PBE gives Mg3Hg2 (P4/mbm) a volume of the conventional unit cell of 225.1 Å³ and a number of atoms in the cell of 10. PBEsol gives Mn8C (Fm-3m) (remark: doubtful) a volume of the conventional unit cell of 365.9 Å³ and a number of atoms in the cell of 36. r2SCAN predicts that Na12BaSr4 (P-6m2) has a volume of the conventional unit cell of 758.4 Å³ and a number of formula units Z of 1. r2SCAN gives Co3Al3Si4 (Im-3m) a volume of the conventional unit cell (40 atoms) of 519.2 Å³. PET-OMat-S (machine-learned potential) predicts that Eu2CdBi2 (Cmc21) has a volume of the conventional unit cell (20 atoms) of 682.9 Å³. PBEsol predicts that YAG (Y3Al5O12) has a volume of the conventional unit cell of 1726 Å³ and a number of formula units Z of 8. LDA+U predicts that hexagonal La2O3 (P-3m1) has a volume of the conventional unit cell of 77.74 Å³ and a number of atoms in the cell of 5. MACE-MPA-0 (machine-learned potential) predicts that Y2MnV3Al4C2 (Fmmm) (remark: not the ground state) has a volume of the conventional unit cell (48 atoms) of 743.1 Å³. PET-OMAD-S (machine-learned potential) gives Ga2Al3BAs6 (P3m1) a volume of the conventional unit cell of 255.6 Å³ and a number of formula units Z of 1. PET-OMat-S (machine-learned potential) predicts that Pt4CoNiCu8 (P2/m) has a volume of the conventional unit cell (14 atoms) of 182.3 Å³. HSE12s gives YZrZnCd (I4/mmm) a volume of the conventional unit cell of 358.7 Å³, a number of atoms in the cell of 16 and a volume per atom of 22.42 Å³. SevenNet-l3i5 (machine-learned potential) gives CuPbAlAs2 (Pmmm) a volume of the conventional unit cell (5 atoms) of 130.8 Å³ and a volume per atom of 26.16 Å³. SevenNet-l3i5 (machine-learned potential) gives Pt2Si (I4/mmm) (remark: doubtful: this method may have relaxed the cell to another structure than the given one) a volume of the conventional unit cell of 94.65 Å³ and a number of formula units Z of 2. r2SCAN predicts that SrCu4Al2 (I4/mcm) has a volume of the conventional unit cell (Z = 4) of 456.1 Å³. r2SCAN predicts that Ca3LaRh4Sn8 (Cm) has a volume of the conventional unit cell (32 atoms) of 723.9 Å³ and a volume per atom of 22.62 Å³. PBEsol predicts that rock-salt ScSb has a volume of the conventional unit cell of 196.1 Å³ and a number of formula units Z of 4. PBEsol gives RhCo2Sn (P4/mmm) a volume of the conventional unit cell of 53.76 Å³, a number of formula units Z of 1 and a volume per atom of 13.44 Å³. GFN1-xTB (tight binding) predicts that SnGe (P63mc) has a volume of the conventional unit cell of 113.1 Å³ and a number of atoms in the cell of 4. HSE06+D3 gives PtBr2 (C2/m) a volume of the conventional unit cell of 159.2 Å³, a number of atoms in the cell of 6 and a volume per atom of 26.54 Å³. PBE gives Ca2ZnAlGe2 (P-6m2) a volume of the conventional unit cell (6 atoms) of 137.2 Å³. r²SCAN+D3(BJ) predicts that VReSe3Te (Pm) has a volume of the conventional unit cell of 128.4 Å³ and a number of formula units Z of 1. MACE-MPA-0 (machine-learned potential) gives Mg4La2AlInO2 (I4/mmm) a volume of the conventional unit cell (20 atoms) of 400.3 Å³. PBE predicts that B3NP2 (P3m1) has a volume of the conventional unit cell (12 atoms) of 118.4 Å³. rVV10 predicts that BSe (P-3m1) has a volume of the conventional unit cell of 67.16 Å³ and a number of formula units Z of 2. PBE predicts that TiRu3CN3 (P3m1) has a volume of the conventional unit cell (Z = 1) of 83.24 Å³ and a volume per atom of 10.40 Å³. optB86b-vdW predicts that MoCoAl5 (P4/mmm) has a volume of the conventional unit cell of 104.2 Å³ and a number of atoms in the cell of 7. HSE06 predicts that K15Sc7Ir8O30 (C2/m) has a volume of the conventional unit cell of 1579 Å³, a number of atoms in the cell of 120 and a volume per atom of 13.16 Å³. PBE gives EuZnGeS4 (Fddd) a volume of the conventional unit cell (224 atoms) of 5159 Å³ and a volume per atom of 23.03 Å³. r²SCAN+rVV10 gives Ba4Zr3TiO12 (Im-3m) a volume of the conventional unit cell of 568.4 Å³ and a number of formula units Z of 2. r²SCAN+rVV10 predicts that La2Pd2S5 (I4/m) has a volume of the conventional unit cell (36 atoms) of 810.7 Å³. r²SCAN+rVV10 predicts that UMnPO (P4/nmm) has a volume of the conventional unit cell (8 atoms) of 123.1 Å³ and a volume per atom of 15.39 Å³. PBEsol predicts that Fe3Co8Ni2 (C2/m) has a volume of the conventional unit cell of 274.8 Å³, a number of atoms in the cell of 26 and a volume per atom of 10.57 Å³.